First-principles data

## LiAlTe2 in I-42d
r2SCAN+rVV10 results
density: 4.05 g/cm³
energy above competing phases: -56 meV/atom
cohesive energy: 3.42 eV/atom

## Ca2TiPt7P3 in I-4m2
DFT (r2SCAN) results
density: 12.04 g/cm³
energy above competing phases: -24 meV/atom
cohesive energy: 5.57 eV/atom
states at Fermi level: 0.41 per eV per atom

## Co4Ge in R-3m
DFT (r2SCAN) results
density: 9.06 g/cm³
cohesive energy: 4.56 eV/atom
states at Fermi level: 0.65 per eV per atom

## PbSnO4 in I-4
DFT (r2SCAN) results
density: 5.10 g/cm³
energy above competing phases: 433 meV/atom
cohesive energy: 3.89 eV/atom

## CuNi4O5 in C2/m
r2SCAN+U results
density: 6.82 g/cm³
energy above competing phases: 39 meV/atom

## TiCrAs in P-62m
DFT (r2SCAN) results
density: 6.48 g/cm³
energy above competing phases: 82 meV/atom
cohesive energy: 4.31 eV/atom
states at Fermi level: 0.68 per eV per atom

## CsPt9AgGeSb2 in Amm2
DFT (r2SCAN) results
density: 13.51 g/cm³
energy above competing phases: 32 meV/atom
cohesive energy: 4.83 eV/atom
states at Fermi level: 0.47 per eV per atom

## Sc2SbTe in P6_3/mmc
DFT (r2SCAN) results
density: 5.51 g/cm³
energy above competing phases: -13 meV/atom
cohesive energy: 4.49 eV/atom
states at Fermi level: 0.63 per eV per atom

## amorphous Ti50Bi45Ge5 oxide
r2SCAN+rVV10 results
remark: a learned potential made the glass
density: 6.52 g/cm³

## PrBi in P4/mmm
r2SCAN+rVV10 results
remark: elastically unstable
density: 9.39 g/cm³

## ZrNb2C2 in C2/c
DFT (PBEsol) results
density: 7.38 g/cm³
energy above competing phases: 61 meV/atom
states at Fermi level: 0.48 per eV per atom

## K2Zn2GaBi3 in Cmcm
r2SCAN+rVV10 results
density: 5.08 g/cm³
cohesive energy: 2.13 eV/atom
states at Fermi level: 0.015 per eV per atom

## In5Bi2Te in Cm
r2SCAN+rVV10 results
density: 8.02 g/cm³
energy above competing phases: 45 meV/atom
cohesive energy: 2.69 eV/atom
states at Fermi level: 0.43 per eV per atom

## TaMo3Se6Te2 in Cm
r2SCAN+D3(BJ) results
density: 7.488 g/cm³
mean distance to the nearest neighbour: 2.570 Å
lattice constant a: 27.46 Å
lattice constant b: 3.362 Å
lattice constant c: 5.885 Å
β of the conventional cell: 102.1 °

## SmNiGe in Pnma, no spin
DFT (r2SCAN) results
density: 8.45 g/cm³
states at Fermi level: 0.722 per eV per atom

## Ni2Al2Ge in P-3m1
DFT (r2SCAN) results
density: 5.996 g/cm³
mean distance to the nearest neighbour: 2.422 Å
lattice constant a: 3.979 Å
lattice constant c: 4.927 Å
mean distance from the Ni site to its 11 nearest neighbours: 2.539 Å